DFT results

| compound | symmetry | theory | remark | result |
|---|---|---|---|---|
| Ga7Re(BF4)8 | P1 | r2SCAN | the magnetic order is undecided | net moment 0.12 μB per atom |
| HgGa4P4Se | R3m | r2SCAN with spin–orbit coupling | The undoped crystal's own electrons and holes change the coefficient by 10 μV/K or more up to 10¹⁸ per cm³ at 900 K, and the second set's often at heavier doping and lower temperature too. Those values hang on the gap, and on giving electrons and holes the same relaxation time. r2SCAN usually makes a gap too narrow. HSE06 gives these bands a gap of 1.53 eV | undoped conductivity over relaxation time (a, 600 K) 7.9e-05 ×10¹⁸ per Ω m s; undoped conductivity over relaxation time (a, 900 K) 0.0062 ×10¹⁸ per Ω m s; undoped conductivity over relaxation time (c, 600 K) 7.6e-05 ×10¹⁸ per Ω m s; undoped conductivity over relaxation time (c, 900 K) 0.0046 ×10¹⁸ per Ω m s |
| NaMn2VF8 | Cmmm | r2SCAN+U | - | Neel temperature 31 K; mean field temperature 49 K; Curie Weiss temperature 19 K; magnon bandwidth 20 meV; fastest magnon speed 1.1 km/s; slowest magnon speed 0.63 km/s |
| Na2Ce(CO3)(PO4) | P21/m | HSE06 | - | sizes of the largest moments within atomic spheres (Ce) 0.94 μB |
| Ti2PtIn | P4/mmm | PBEsol | without LO-TO splitting | top optical phonon 292 cm⁻¹ |
| C6H10CoO6 | C2/c | r2SCAN+U+rVV10 | - | distance to the next valence band of its spin 0.03 eV |
| Sb2TeSe2 | R-3m | r2SCAN+rVV10 | - | energy of formation -0.19 eV per atom |
| dimolybdenum carbide (Mo2C) | R-3m | r2SCAN | - | reflectance (450 nm) 50 %; reflectance (550 nm) 45 %; reflectance (633 nm) 52 %; reflectance (650 nm) 55 % |